DFT results

Cd4Se2Te3Zn in No. 160 / DFT (PBEsol) / unit-cell volume (hexagonal axes): 914.8 Å³ / number of formula units Z: 3 / volume per atom: 30.49 Å³
AlBO3 in C2/c / r2SCAN meta-GGA / unit-cell volume (Z = 8): 320.8 Å³ / volume per atom: 8.020 Å³
Co2Ge4NiZr in No. 6 / DFT (PBEsol) / unit-cell volume (8 atoms): 115.8 Å³
CsCl-type IrLu / HSEsol / unit-cell volume: 36.34 Å³ / number of formula units Z: 1 / volume per atom: 18.17 Å³
BaO6SrTa2 in No. 123 / MACE-MPA-0 (machine-learned potential) / cell volume: 137.5 Å³ / number of formula units Z: 1
ScRhPtIn in I-4m2 / PET-OMat-S (machine-learned potential) / unit cell volume (Z = 2): 137.9 Å³ / volume per atom: 17.24 Å³
B4LaW in No. 55 / r2SCAN meta-GGA / unit cell volume: 278.2 Å³ / number of atoms in the cell: 24 / volume per atom: 11.59 Å³
pyrochlore La2Ti2O7 in Fd-3m / DFT (PBE) / unit cell volume (Z = 8): 1154 Å³ / volume per atom: 13.11 Å³
Mo5W3 in No. 123 / PET-OMAD-S (machine-learned potential) / volume of the conventional unit cell: 123.7 Å³ / number of formula units Z: 1
bromellite (BeO) / MS0 / cell volume V (4 atoms): 27.31 Å³
P2Ta in No. 191 / SCAN / unit cell volume: 43.35 Å³ / number of atoms in the cell: 3
Co3Fe3Si2 in No. 132 / r2SCAN+rVV10 / unit cell volume: 172.5 Å³ / number of atoms in the cell: 16